{"formula": "AuSn4(001) (Ccce)/CoGa3(100) (P42/mnm) junction", "xc": "r²SCAN+rVV10", "shortest interfacial contact distance [Å]": 2.53}
{"formula": "I41md NbAs(001) on R-3c Ni3C(10-14)", "xc": "r²SCAN+rVV10", "shortest interfacial contact distance [Å]": 2.19}
{"formula": "WN(10-10) (P-6m2)/Sr2Ta2O7(010) (Cmcm) junction", "xc": "r²SCAN+rVV10", "shortest interfacial contact distance [Å]": 2.06, "interface dipole potential step ΔV [eV]": 1.56}
{"formula": "Co(111) (Fm-3m)/La2O3(0001) (P-3m1) junction", "xc": "r²SCAN+rVV10", "shortest interfacial contact distance [Å]": 2.16, "interface dipole potential step ΔV [eV]": 2.12}
{"formula": "Hf3Al3C5(0001) (P63/mmc)/BaTiO3(11-20) (R3m) junction", "xc": "r²SCAN+rVV10", "shortest interfacial contact distance [Å]": 1.75, "interface dipole potential step ΔV [eV]": 0.27}
{"formula": "Fm-3m TiN(100) on F-43m TiNiSn(100)", "xc": "r²SCAN+rVV10", "shortest interfacial contact distance [Å]": 1.85, "interface dipole potential step ΔV [eV]": -1.22}
{"formula": "PtSi(101) (Pnma)/GaGeTe(0001) (R-3m) junction", "xc": "r²SCAN+rVV10", "shortest interfacial contact distance [Å]": 2.72, "interface dipole potential step ΔV [eV]": 0.976}
{"formula": "IrSi(011) (Pnma)/Si(100) (Fd-3m) junction", "xc": "r²SCAN+rVV10", "shortest interfacial contact distance [Å]": 2.31, "interface dipole potential step ΔV [eV]": 0.01}
{"formula": "V(100) (Im-3m)/InN(11-20) (P63mc) junction", "xc": "r²SCAN+rVV10", "shortest interfacial contact distance [Å]": 1.96, "interface dipole potential step ΔV [eV]": -0.72}
{"formula": "Cmcm ZrSi2(021) on Cmcm InVO4(001)", "xc": "r²SCAN+rVV10", "shortest interfacial contact distance [Å]": 1.68, "interface dipole potential step ΔV [eV]": 0.80}
{"formula": "HfN(100) (Fm-3m)/CuInTe2(001) (I-42d) junction", "xc": "r²SCAN+rVV10", "shortest interfacial contact distance [Å]": 2.86, "interface dipole potential step ΔV [eV]": -3.25}
{"formula": "ZnSnF6(01-12) (R-3)/BiAlO3(11-20) (R3c) junction", "xc": "r²SCAN+rVV10", "shortest interfacial contact distance [Å]": 1.79}
{"formula": "Ta2Se(001) (P4/nmm)/CaWO4(001) (I41/a) junction", "xc": "r²SCAN+rVV10", "shortest interfacial contact distance [Å]": 3.11, "interface dipole potential step ΔV [eV]": -0.08}
{"formula": "Sn(110) (I41/amd)/ZnS(110) (F-43m) junction", "xc": "r²SCAN+rVV10", "shortest interfacial contact distance [Å]": 2.59, "interface dipole potential step ΔV [eV]": -0.580}
{"formula": "NiS(11-20) (R3m)/SiO2(01-11) (P3221) junction", "xc": "r²SCAN+rVV10", "shortest interfacial contact distance [Å]": 1.63}
{"formula": "NaCl(100) (Fm-3m)/Si(100) (Fd-3m) junction, coincidence cell 2", "xc": "r²SCAN+rVV10", "shortest interfacial contact distance [Å]": 2.28, "interface dipole potential step ΔV [eV]": -1.33}
{"formula": "Pd(100) (Fm-3m)/SrZrO3(101) (Pnma) junction", "xc": "r²SCAN+rVV10", "shortest interfacial contact distance [Å]": 2.11, "interface dipole potential step ΔV [eV]": 1.19}
{"formula": "VNi3(101) (I4/mmm)/LaAlO3(110) (Pm-3m) junction", "xc": "r²SCAN+rVV10", "shortest interfacial contact distance [Å]": 1.92, "interface dipole potential step ΔV [eV]": 1.09}
{"formula": "Nb3Pt(110) (Pm-3n)/TiO2(101) (I41/amd) junction", "xc": "r²SCAN+rVV10", "shortest interfacial contact distance [Å]": 2.01, "interface dipole potential step ΔV [eV]": -0.997}
{"formula": "CuBr(100) (F-43m)/Ga2AsP(001) (P-4m2) [zincblende (100)] junction, coincidence cell 4", "xc": "r²SCAN+rVV10", "shortest interfacial contact distance [Å]": 2.16}
{"formula": "PtSb(10-10) (P63/mmc)/SrHfO3(001) (Pnma) junction", "xc": "r²SCAN+rVV10", "shortest interfacial contact distance [Å]": 2.34, "interface dipole potential step ΔV [eV]": 1.06}
{"formula": "Au(110) (Fm-3m)/CuAlTe2(110) (I-42d) junction", "xc": "r²SCAN+rVV10", "shortest interfacial contact distance [Å]": 2.58, "interface dipole potential step ΔV [eV]": 0.193}
{"formula": "HoTe(100) (Fm-3m)/ZnSnAs2(100) (I-42d) junction", "xc": "r²SCAN+rVV10", "shortest interfacial contact distance [Å]": 2.94, "interface dipole potential step ΔV [eV]": -0.76}
{"formula": "P6/mmm TiB2(10-12) on Pnnm PtO2(110)", "xc": "r²SCAN+rVV10", "shortest interfacial contact distance [Å]": 1.95, "interface dipole potential step ΔV [eV]": -3.98}
{"formula": "HfGeTe4(010) (Cmc21)/Si(100) (Fd-3m) junction, coincidence cell 2", "xc": "r²SCAN+rVV10", "shortest interfacial contact distance [Å]": 2.59, "interface dipole potential step ΔV [eV]": -0.592}
{"formula": "Ir2P(111) (Fm-3m)/HfSiO4(100) (I41/amd) junction", "xc": "r²SCAN+rVV10", "shortest interfacial contact distance [Å]": 2.07, "interface dipole potential step ΔV [eV]": -0.12}
{"formula": "La(0001) (P63/mmc)/MoS2(0001) (P63/mmc) junction", "xc": "r²SCAN+rVV10", "shortest interfacial contact distance [Å]": 2.90, "interface dipole potential step ΔV [eV]": -1.40}
{"formula": "Co2Al9(001) (P21/c)/PbSe(100) (Fm-3m) junction", "xc": "r²SCAN+rVV10", "shortest interfacial contact distance [Å]": 2.41}
{"formula": "SiO2(100) (P41212)/Cu2ZnGeSe4(101) (I-42m) junction", "xc": "r²SCAN+rVV10", "shortest interfacial contact distance [Å]": 1.79}
{"formula": "TiAl(110) (P4/mmm)/Bi2O2Se(103) (I4/mmm) junction", "xc": "r²SCAN+rVV10", "shortest interfacial contact distance [Å]": 1.87}
{"formula": "P63/mmc AuSn(10-10) on Pnma SrZrO3(010)", "xc": "r²SCAN+rVV10", "shortest interfacial contact distance [Å]": 2.17, "interface dipole potential step ΔV [eV]": 1.38}
{"formula": "Cu2CdGeTe4(110) (I-42m)/Pb2ZrTiO6(100) (I4mm) [perovskite (110)] junction", "xc": "r²SCAN+rVV10", "shortest interfacial contact distance [Å]": 1.88}